Calculated properties

compound  space group  method  result
dehydroxylated pyrophyllite (Al₂Si₄O₁₁)  P1̄  SevenNet-l3i5+D3(BJ) (machine-learned potential)  volume of the conventional unit cell (17 atoms) 223.0 Å³
AcAgHg  P6̄m2  DFT (r2SCAN)  cell volume 83.61 Å³; number of formula units Z 1
Ta4B3C  Cmcm  DFT-PBE  cell volume (32 atoms) 364.8 Å³
zinc-blende Si₀.₅Ge₀.₅  F4̄3m  GFN1-xTB (tight binding)  volume of the conventional unit cell (8 atoms) 185.1 Å³; volume per atom 23.14 Å³
ordered Sc₀.₇₅Ga₀.₂₅N  I4/mmm  DFT-PBEsol  cell volume V (16 atoms) 173.5 Å³
BaPbPtO₃  C2/m  DFT (r2SCAN)  conventional cell volume 406.9 Å³; number of formula units Z 4
VPtSi  F-43m  DFT-PBE  unit cell volume (12 atoms) 197.0 Å³
TaAl₂  Cmmm  rMS-RPBEl  unit-cell volume (Z = 4) 193.1 Å³
YbHgPb  P6₃/mmc  DFT (r2SCAN)  volume of the conventional unit cell (6 atoms) 161.2 Å³
scheelite-type BaWO₄  I4₁/a  MACE-MPA-0 (machine-learned potential)  unit cell volume (24 atoms) 423.4 Å³
Na₂SrCeF₈  I4̄m2  DFT (r2SCAN)  cell volume (24 atoms) 342.5 Å³
CaMg₂N₂  P3̄m1  DFT (r2SCAN)  cell volume V (Z = 1) 65.15 Å³; volume per atom 13.03 Å³